We ran DFT (r2SCAN) on Y₈Ag₂In (#12) and found that its magnetisation is 0.035 T and its spin polarisation at Fermi level is 14 %.

When B at the C position (next to 2 Hf, 3 Ta and 1 V) in HfTa₄VC₄ (#10) (on 1 of 16 sublattice sites) is calculated with r²SCAN+D3(BJ)-ATM, the substitution energy is 0.68 eV.

When LiCl·H₂O (#63) is calculated with DFT (r2SCAN), the energy above hull is 0.0 meV/atom, the cohesive energy is 3.55 eV/atom and the density is 1.81 g/cm³. Experiment gives LiCl(H2O) (phase not stated) a density of 1.8 g/cm³.

We ran DFT (PBEsol) on TiZn2Al5 (C2/m) and found that its lowest optical phonon at the zone centre (negative if imaginary) is 52.89 cm⁻¹.